Calculated properties

At the r²SCAN level, CeAuAl (space group Pnma, #62) shows a C44 of 45.0 GPa, a C55 of 29.1 GPa and a C66 of 26.8 GPa.

According to r²SCAN, SmIrSi3 (space group I4mm, #107) has a C11 of 226 GPa, a C12 of 77.7 GPa, a C13 of 94.6 GPa, a C33 of 251 GPa, a C44 of 69.9 GPa and a C66 of 59.8 GPa.

According to r2SCAN+rVV10 and r2SCAN, MgBeSn2As4 (space group I-4, #82) has a C16 of -1.0 GPa.

According to r²SCAN, CuZnRhO4 (space group Imma, #74) has a C11 of 264 GPa, a C12 of 131 GPa, a C13 of 157 GPa, a C22 of 303 GPa, a C23 of 158 GPa and a C33 of 238 GPa.

At the r²SCAN level, Ca8Zn2Al (space group Immm, #71) shows a C11 of 41.5 GPa, a C12 of 12.0 GPa, a C13 of 24.8 GPa, a C22 of 38.5 GPa, a C23 of 17.1 GPa and a C33 of 33.8 GPa.

According to r²SCAN, γ-PbGe4O9 has a C46 of -15.9 GPa.

At the r²SCAN level, CuP2S6 (space group C2/c, #15) shows a C44 of 22.1 GPa, a C55 of 20.0 GPa, a C66 of 21.9 GPa, a C25 of 5.7 GPa and a C35 of -4.5 GPa.

According to r2SCAN+U, NaCrW2O8 (space group P2/c, #13) has a C46 of -17.7 GPa.

According to r2SCAN+rVV10, C14H8AgN3O3 (space group P-1, #2) has a C24 of 2.0 GPa, a C25 of 0.7 GPa, a C26 of 3.9 GPa, a C34 of -2.4 GPa, a C35 of -7.8 GPa and a C36 of -1.6 GPa.

According to r²SCAN, MgZn4Ga2 (space group P-1) has a C44 of 37.0 GPa, a C55 of 14.3 GPa, a C66 of 11.4 GPa, a C14 of -5.1 GPa, a C15 of 3.7 GPa and a C16 of 3.0 GPa.

According to r²SCAN, HoMoB4 (space group Pbam, #55) has a C44 of 213 GPa, a C55 of 210 GPa and a C66 of 219 GPa.

According to r²SCAN, Li4NCl (space group R-3m, #166) has a C11 of 99.4 GPa, a C12 of 26.1 GPa, a C13 of 15.0 GPa, a C33 of 78.4 GPa, a C44 of 28.3 GPa and a C14 of -1.1 GPa.

According to r²SCAN, YNi3CuAl (space group P2/m) has a C11 of 231 GPa, a C12 of 98.5 GPa, a C13 of 92.2 GPa, a C22 of 259 GPa, a C23 of 94.9 GPa and a C33 of 214 GPa.

According to r²SCAN, Pr2OSe2 (space group P21/c, #14) has a C46 of -1.4 GPa.

According to r2SCAN+rVV10, PtAu2F8 (space group P-1, #2) has a C11 of 108 GPa, a C12 of 29.4 GPa, a C13 of 32.1 GPa, a C22 of 51.7 GPa, a C23 of 40.5 GPa and a C33 of 74.5 GPa.

At the r²SCAN level, RbNaTiO3 (space group C2/c) shows a C11 of 144 GPa, a C12 of 31.6 GPa, a C13 of 20.7 GPa, a C22 of 95.2 GPa, a C23 of 40.3 GPa and a C33 of 223 GPa.

According to r²SCAN, Ti4NbIr (space group C2/m) has a C11 of 254 GPa, a C12 of 123 GPa, a C13 of 102 GPa, a C22 of 231 GPa, a C23 of 118 GPa and a C33 of 230 GPa.

According to r²SCAN, V6Mo5Si (space group Immm) has a C44 of 79.5 GPa, a C55 of 103 GPa and a C66 of 69.7 GPa.

At the r²SCAN level, LaCu2GaGe (space group P4/nmm, #129) shows a C11 of 185 GPa, a C12 of 39.3 GPa, a C13 of 75.0 GPa, a C33 of 146 GPa, a C44 of 69.1 GPa and a C66 of 47.2 GPa.

At the r²SCAN level, Zr4O5N2 (space group P1) shows a C11 of 356 GPa, a C12 of 164 GPa, a C13 of 158 GPa, a C22 of 375 GPa, a C23 of 136 GPa and a C33 of 369 GPa.

At the r2SCAN+rVV10 level, Bi2Te3 (space group C2/m) shows a C44 of 30.9 GPa, a C55 of 14.7 GPa, a C66 of 5.6 GPa, a C15 of -9.5 GPa, a C25 of 7.4 GPa and a C35 of -1.0 GPa.

According to r²SCAN, Cu2Sn (space group P4/nmm, #129) has a C11 of 139 GPa, a C12 of 74.8 GPa, a C13 of 84.0 GPa, a C33 of 191 GPa, a C44 of 37.5 GPa and a C66 of 43.4 GPa.

At the r2SCAN+U+rVV10 level, VF4 (space group Cmmm, #65) shows a C44 of 16.4 GPa, a C55 of 11.1 GPa and a C66 of 14.0 GPa.

At the r²SCAN level, SrRuSbO6 (space group P312, #149) shows a C11 of 227 GPa, a C12 of 113 GPa, a C13 of 59.7 GPa, a C33 of 107 GPa, a C44 of 42.3 GPa and a C15 of -15.4 GPa.

According to r²SCAN, RhIrCuSi (space group F-43m, #216) has a C11 of 380 GPa, a C12 of 213 GPa and a C44 of 102 GPa.

At the r²SCAN level, CuZnF6 (space group P-31c, #163) shows a C11 of 82.5 GPa, a C12 of 27.7 GPa, a C13 of 39.1 GPa, a C33 of 127 GPa, a C44 of 45.9 GPa and a C15 of -1.9 GPa.

According to r²SCAN, CaBi2O4 (space group C2/c, #15) has a C46 of 5.4 GPa.

At the r²SCAN level, Mg4In4Sn5 (space group I4/m, #87) (remark: elastically unstable) shows a C11 of 49.4 GPa, a C12 of 48.5 GPa, a C13 of 44.0 GPa, a C33 of 57.3 GPa, a C44 of 7.4 GPa and a C66 of 6.2 GPa.

According to r²SCAN, SrHgAs2O7 (space group P-1, #2) has a C45 of -0.2 GPa, a C46 of -1.9 GPa and a C56 of -1.7 GPa.

At the r²SCAN level, WMo2 (space group P-1, #2) shows a C24 of -0.2 GPa, a C25 of 0.0 GPa, a C26 of 23.9 GPa, a C34 of 0.3 GPa, a C35 of 0.0 GPa and a C36 of -23.6 GPa.

At the r2SCAN+rVV10 level, Pt3GaO8 (space group R-3m) shows a C11 of 322 GPa, a C12 of 116 GPa, a C13 of 37.6 GPa, a C33 of 54.7 GPa, a C44 of 14.9 GPa and a C14 of 4.8 GPa.

According to r2SCAN+U+rVV10, CsCrCl3 (space group C2/c, #15) has a C44 of 4.1 GPa, a C55 of 7.2 GPa, a C66 of 12.6 GPa, a C15 of 0.4 GPa, a C25 of -0.4 GPa and a C35 of -4.0 GPa.